MACE-MPA-0 (machine-learned potential) predicts that Mg2TiSnO6 in R3 has a volume of the conventional unit cell (hexagonal axes, Z = 3) of 336.4 Å³.
rev-vdW-DF2 predicts that β-RuP4 in P-1 has a volume of the conventional unit cell of 235.3 Å³, a number of formula units Z of 3 and a volume per atom of 15.69 Å³.
r²SCAN predicts that CdMgSTe in Pmm2 has a volume of the conventional unit cell of 115.4 Å³ and a number of formula units Z of 1.
PET-MAD-S 1.6 (machine-learned potential) gives SnSi11 in Cm a volume of the conventional unit cell (Z = 2) of 509.4 Å³.
r²SCAN+rVV10 predicts that LiMnGeF7 in P3 has a volume of the conventional unit cell of 333.9 Å³, a number of formula units Z of 3 and a volume per atom of 11.13 Å³.
PBEsol gives Cu3AuSn6 in R-3m a volume of the conventional unit cell (hexagonal axes, Z = 3) of 633.6 Å³.
r²SCAN gives CdZnSn2O6 in R3 a volume of the conventional unit cell (hexagonal axes) of 364.5 Å³ and a number of formula units Z of 3.
r²SCAN+U predicts that Na3Cr(BO3)(PO4) in P21/m has a volume of the conventional unit cell of 296.7 Å³ and a number of formula units Z of 2.
MS2 predicts that K2InBO4 in F-43m has a volume of the conventional unit cell (32 atoms) of 511.2 Å³.
r²SCAN+rVV10 gives CdAl4Sb4S in R3m a volume of the conventional unit cell (hexagonal axes) of 850.8 Å³, a number of formula units Z of 3 and a volume per atom of 28.36 Å³.
r²SCAN+rVV10 gives SeS2 in C2 a volume of the conventional unit cell (Z = 2) of 152.3 Å³ and a volume per atom of 25.38 Å³.
MACE-MPA-0 (machine-learned potential) predicts that In2Al4N3Sb3 in P3m1 (remark: doubtful: it relaxed to a cell whose proportions differ from the given one's by over 8%) has a volume of the conventional unit cell (12 atoms) of 248.0 Å³.
PBEsol gives CdZnSSe in Pm a volume of the conventional unit cell of 187.1 Å³ and a number of formula units Z of 2.
r²SCAN predicts that BiO2 in C2/c has a volume of the conventional unit cell (24 atoms) of 342.7 Å³.
r²SCAN predicts that SnSiGe2 in P-4m2 has a volume of the conventional unit cell of 198.5 Å³, a number of formula units Z of 2 and a volume per atom of 24.81 Å³.
MACE-MPA-0 (machine-learned potential) gives NbW in P4/nmm a volume of the conventional unit cell of 137.0 Å³ and a number of atoms in the cell of 8.
LDA predicts that ordered Na1.5Li0.5Se in P-4m2 has a volume of the conventional unit cell of 136.6 Å³, a number of atoms in the cell of 6 and a volume per atom of 22.77 Å³.
HSE06 gives Mg3Zn4S5Se2 in R3m a volume of the conventional unit cell (hexagonal axes) of 926.0 Å³ and a number of atoms in the cell of 42.
LDA predicts that Ti2Ni2GeSi in Pmn21 has a volume of the conventional unit cell of 154.0 Å³ and a number of atoms in the cell of 12.
r²SCAN+D4 predicts that Y2GeTe4 in R-3m has a volume of the conventional unit cell (hexagonal axes) of 687.5 Å³ and a number of formula units Z of 3.
rigid-ion Morse (force field) predicts that geikielite (MgTiO3) has a volume of the conventional unit cell (hexagonal axes, Z = 6) of 317.1 Å³.
r²SCAN gives Rb2TeBr6 in I4/m a volume of the conventional unit cell (Z = 2) of 642.7 Å³ and a volume per atom of 35.71 Å³.
r²SCAN predicts that Zr5N2 in C2/c has a volume of the conventional unit cell (28 atoms) of 485.5 Å³.
PBE predicts that Pd3I4Cl2 in I4122 has a volume of the conventional unit cell of 2990 Å³, a number of formula units Z of 4 and a volume per atom of 83.05 Å³.